Computed values

CaIn4Sn (Cmcm) | r2SCAN | principal EFG component Vzz at the Ca site: -1.28 ×10²¹ V/m² | asymmetry parameter η of the Ca EFG tensor: 0.65 | unsigned quadrupole coupling constant (QCC) of Ca: 1.26 MHz | highest-frequency Ca NQR line: 0.259 MHz | principal EFG component Vzz at the Sn site: -13.0 ×10²¹ V/m² | asymmetry parameter η of the Sn EFG tensor: 0.33
CaLaPt2Si2 (P-3m1, #164) | r2SCAN (remark: metallic, and in good metals electrons carry most of the heat) | B/G: 2.90 | longitudinal sound velocity vL: 4.20 km s⁻¹ | transverse sound velocity: 2.04 km s⁻¹ | Debye sound velocity vD: 2.29 km s⁻¹ | Debye temp.: 245 K | amorphous limit of the lattice thermal conductivity: 0.59 W/m-K
rhombohedral PtTe (0001)/rhombohedral Ga2O3 (0001) interface | r²SCAN+rVV10 | shortest distance across the interface: 2.91 Å | interfacial dipole shift: -0.792 eV
palmierite-type Ba3O8P2 | DD-r²SCANH with spin-orbit coupling | offset of the lowest direct gap above the band gap computed with DD-r²SCANH: 0.04 eV
AuF6V (R-3, #148) | MACE-MPA-0 (machine-learned potential) | atomic volume: 16.4 Å³ per atom
Cl6LiRb2Yb (Fm-3m, #225) | r²SCAN+rVV10 | hull distance: 0.0 meV per atom | E_coh per atom: 3.71 eV atom⁻¹ | crystal density: 3.55 g/cm^3 | formation energy per atom including spin-orbit coupling: -2.386 eV atom⁻¹
Hf4S8Sr (C2/m, #12) | r²SCAN+rVV10 | absorption cross section per particle volume (C_abs/V) for a small sphere immersed in water, 400 to 700 nm: 3.6 μm²/μm³ | absorption cross section per particle volume (C_abs/V) for a small sphere immersed in water, 700 to 1350 nm: 17 μm²/μm³
AsFO4Ti (C2/c, #15) | r2SCAN | valence-band separation Ev1 − Ev2: 0.18 eV
C8H9IO2 (Cmc21, #36) | HSE06 | calculated minimum direct band gap: 4.70 eV | calculated Eg^SOC: 4.46 eV | calculated lowest direct energy gap with spin–orbit effects: 4.65 eV
C10H7F2N3O (P-1, #2) | r²SCAN+rVV10 | bulk modulus B0: 14 GPa
Tm5Sb3 (P63/mcm) | r²SCAN+rVV10 | Tm 5d partial density of states at the Fermi level per eV per Tm atom: 0.94 | Sb 5s partial density of states at the Fermi level per eV per Sb atom: 0.008 | Sb 5p partial density of states at the Fermi level per eV per Sb atom: 0.094
baddeleyite (O2Zr), Y-N pair (YZr–NO) | HSE06 | binding energy (energy cost of separating the pair) for (N_O–Y_Zr)[4+] formed from N_O[5+] + Y_Zr[-]: 1.10 eV | binding energy (energy cost of separating the pair) for (N_O–Y_Zr)[3+] formed from N_O[4+] + Y_Zr[-]: 1.00 eV | binding energy (energy cost of separating the pair) for (N_O–Y_Zr)[+] formed from N_O[2+] + Y_Zr[-]: 0.58 eV | binding energy (energy cost of separating the pair) for (N_O–Y_Zr)[2-] formed from N_O[-] + Y_Zr[-]: -0.34 eV
Al2NiRh (P3m1, #156) | OFR2 | electronic density of states near the Fermi level (within about 0.2 eV): 0.614 states/eV per atom | average Fermi velocity: 3.908 10⁵ m/s
As3GeInZn (Cm, #8), Zn-site Li (LiZn), in the growth that favours it most | r²SCAN+rVV10 with HSE06 band edges | formation energy at the VBM for charge state 0: 0.68 eV | formation energy at the VBM for charge state -1: 0.72 eV
BaFe2IrO8 (P-1, #2) | r2SCAN | hull distance: 151 meV per atom | E_coh per atom: 4.83 eV atom⁻¹ | crystal density: 6.18 g/cm^3 | formation energy per atom including spin-orbit coupling: -1.403 eV atom⁻¹
tungsten-cobalt-silicon metallic glass (56 at.% W, 39 at.% Co and 5 at.% Si) | r2SCAN (remark: a learned potential made the glass) | mass per unit volume: 15.328 g/cm^3 | average coordination number: 12.503 | bond length averaged over all bonds: 2.708 Å | energy of formation ΔEf: 0.264 eV atom⁻¹
Sb2SeS2 (C2/m) | r²SCAN+rVV10 | shear modulus: 10.8 GPa | tensile modulus: 27.5 GPa | transverse contraction ratio: 0.28 | crystal density: 4.84 g/cm^3 | modulus of hydrostatic compression: 15.7 GPa | universal elastic anisotropy index: 5.3
tetragonal La2O2Te (101)/cubic CaS (100) interface, coincidence cell 2 | r²SCAN+rVV10 | work of separation: 0.722 J/m2 | shortest distance across the interface: 2.37 Å | interfacial dipole shift: -1.28 eV
Li8PoO6 (R-3) | r²SCAN shifted to the HSE06 gap | long-wavelength refractive index: 1.94 | high-frequency dielectric constant: 3.75 | refractive index at 589 nm: 1.99 | long-wavelength birefringence: 0.047 | Δn at 589 nm: 0.046 | V-number: 23
Ba3InGaGe2 (Imm2) | r2SCAN | principal EFG component Vzz at the In site: -4.72 ×10²¹ V/m² | asymmetry parameter η of the In EFG tensor: 0.52 | unsigned quadrupole coupling constant (QCC) of In: 88.2 MHz | highest-frequency In NQR line: 14.4 MHz | principal EFG component Vzz at the Ga site: -1.23 ×10²¹ V/m² | asymmetry parameter η of the Ga EFG tensor: 0.33
Ge3N4 (Cmmm) | r2SCAN | crystal density: 6.30 g/cm^3 | decomposition energy (negative if stable): 229 meV per atom | E_coh per atom: 4.33 eV atom⁻¹; vs observed: Ge3N4 (phase not stated): density 5.25 g/cm³ (300 K)
VPt/4H-SiC (000-1) stack | r2SCAN | interface energy E_int: 1.29 J/m2
In2Mo3O12 (Pbcn, #60) | r2SCAN | electron DOS effective mass: 8.4 m_0 | Nc at room temperature: 6.1e+20 cm^-3 | energy separation to the next conduction band: 0.00 eV | effective mass (holes): 10 m_0 | density of states effective mass of holes: 6.6 m_0 | hole effective density of states (Nv) at room temperature: 4.3e+20 cm^-3
cubic TeZn, H-Cl pair (H_i–Cl_Te) | HSE06 | binding energy (energy cost of separating the pair) for p-type limit, EF = Ev: -0.28 eV | binding energy (energy cost of separating the pair) for EF = Ev + Eg/2: 1.16 eV | binding energy (energy cost of separating the pair) for neutral pair from neutral constituents: 2.76 eV